DFT results

| crystal | symmetry | case | method | remark | result |
|---|---|---|---|---|---|
| La2Ag2O2SeS | P4mm | - | r2SCAN | - | band gap pressure coefficient 29.7 meV/GPa; calculated band gap volume deformation potential -2.21 eV; calculated volume deformation potential of the minimum direct band gap -2.21 eV; bulk modulus 74.4 GPa |
| PuPd2Si2 | I4/mmm | (100) facet, 4.0 Å thick film | PBEsol | not the ground state | magnetic moment 1.1 μ_B/atom |
| LaPd7As2 | I4/mmm | - | r2SCAN | - | reflectance at a wavelength of 450 nm 49 %; reflectance at a wavelength of 550 nm 49 %; reflectance at a wavelength of 633 nm 45 %; reflectance at a wavelength of 650 nm 45 % |
| Sc2Te | Pnma | dilute W solute | r2SCAN | it replaces Te; with a chemical potential of -2.72 eV for the replaced atom | enthalpy of dissolution of the solute from its elemental form 0.78 eV |
| ordered CsZn0.5Mg0.5IBr2 | I4/mmm | - | PBEsol | - | ΔH_f -1.4 eV per atom |
| La_Si substitutional defect at the Si(001)-SiO2 interface, rough-interface model | - | 1.69 x 10^14 cm^-2 | HSE06 | energies inside the insulator are largely the cost of charging the slab; a lone dopant may differ; an idealized interface; this method failed its lab check | energy with respect to the main interfacial site when replacing Si in the silicon interior 2.81 eV; energy with respect to the main interfacial site when replacing Si in the first atomic layer of silicon 0.00 eV |
| SrNpTaO6 | P-31c | - | HSE06 | - | calculated band gap E_g 3.0 eV |
| OsOF3 | Cmcm | two-dimensional (2D) nanosheet, 2 ML | LDA | doubtful | electronic density of states near the Fermi level (within about 0.2 eV) 0.151 states/eV per atom |